Computed values

## monoclinic Mo3V2NbSi2 in No. 5
r2SCAN+D3(BJ) results
unit cell volume: 224.9 Å³
number of atoms in the cell: 16
volume per atom: 14.06 Å³

## tetragonal ZnGeSe2 in No. 99
rVV10 results
volume of the unit cell (Z = 1): 99.84 Å³
volume per atom: 24.96 Å³